Calculated properties

| Crystal | Space group | Case | Method | Result | lab value |
|---|---|---|---|---|---|
| AgAlTe2 | I-42d | Te on Al's site | r²SCAN+rVV10 with HSE06 band edges | E(2−/3−) - E_VBM 1.82 eV; E_CBM - E(2−/3−) 0.29 eV | - |
| Ni3C | R-3c | - | RPA@r²SCAN | E_form 0.13 eV per atom | Ni3C (hexagonal, R-3c): formation enthalpy = 36 kJ/mol (298 K) |
| cubic CsClO4 | - | - | r2SCAN | elastic modulus c11 29.4 GPa; elastic modulus c12 5.4 GPa; elastic modulus c44 4.8 GPa | - |
| Ce4O4S3 | Pbam | at 300 K | r2SCAN | single-grain lattice thermal conductivity κl (a axis, 100 nm grain) 1.4 W m-1 K-1; phonon thermal conductivity in the b direction inside one 100 nm grain 1.1 W m-1 K-1; single-grain lattice thermal conductivity κl (c axis, 100 nm grain) 2.1 W m-1 K-1 | - |
| FeW7Se16 | P-6m2 | - | r2SCAN | K0 35 GPa | - |
| Ca2YW2O8(AsO4) | I41/a | at 300 K | r2SCAN | cubic anharmonicity of the forces at classical thermal amplitudes as a percentage of the harmonic term 14; percentage contribution of four-phonon processes to the scattering of heat-carrying phonons 8; off-diagonal contribution to lattice thermal conductivity in percent 22 | - |
| Sr2Au | Pnma | - | r2SCAN | CIELAB lightness 86; CIE 1976 a* coordinate -6; CIELAB b* 9; CIE 1976 a,b chroma 11 | - |
| LaWN3 | R3c | - | HSE06+SOC | intrinsic a-axis conductivity per unit relaxation time (σa/τ) at T = 900 K 0.00013 ×10¹⁸ per Ω m s; c-axis electrical conductivity per relaxation time σ/τ of the undoped material at 900 K 0.00015 ×10¹⁸ per Ω m s | - |